First-principles data

DFT (r2SCAN) predicts that Ca3Mg2Zn (space group Cmcm) has a unit cell volume of 709.7 Å³ and a number of formula units Z of 4.
DFT (r2SCAN) predicts that IrPtAl2 (space group P4/mmm) has a unit cell volume of 55.68 Å³, a number of formula units Z of 1 and a volume per atom of 13.92 Å³.
r2SCAN+SOC gives Lu2SiGeS2 (space group P-4m2) a unit cell volume of 115.3 Å³ and a number of atoms in the cell of 6.
MACE-MPA-0 (machine-learned potential) predicts that Mn2RhB2 (space group Cmmm) (remark: doubtful: it relaxed to a cell whose proportions differ from the given one's by over 8%) has a unit cell volume of 93.59 Å³ and a number of formula units Z of 2.
DFT (PBEsol) predicts that Ga2Al6N4Sb3As (space group Cm) has a unit cell volume (Z = 2) of 579.2 Å³.
r2SCAN+U predicts that Y2CrSbO7 (space group Imma) has a unit cell volume (Z = 4) of 529.3 Å³.
DFT (PBE) predicts that TiVO4 (space group Pmc21) has a unit cell volume of 198.0 Å³ and a number of atoms in the cell of 12.
rSCAN predicts that HgBe3S2Se2 (space group Pmm2) has a unit cell volume of 146.1 Å³, a number of atoms in the cell of 8 and a volume per atom of 18.26 Å³.
DFT (PBE) gives wurtzite gallium antimonide (space group P63mc) a unit cell volume (Z = 2) of 119.7 Å³.
DFT (PBEsol) predicts that La3LuCo2Sn5 (space group Cm) has a unit cell volume (22 atoms) of 533.3 Å³ and a volume per atom of 24.24 Å³.
DFT (r2SCAN) predicts that Dy2Ni2Tl (space group Cmmm) has a unit cell volume (10 atoms) of 202.5 Å³.
OFR2 predicts that LiZn2GaO4 (space group I-42m) has a unit cell volume (Z = 2) of 180.2 Å³.
DFT (r2SCAN) predicts that Tl2InTaS5 (space group P-1) has a unit cell volume (18 atoms) of 538.2 Å³.
Stillinger-Weber (force field) gives CdHg4S5 (space group Imm2) a unit cell volume (20 atoms) of 501.4 Å³.
DFT (PBEsol) gives IrRu3 (space group P63/mmc) a unit cell volume of 107.9 Å³, a number of atoms in the cell of 8 and a volume per atom of 13.49 Å³.
vdW-DF3-opt2 predicts that beryllium (Be) (space group P63/mmc) has a unit cell volume (2 atoms) of 15.66 Å³.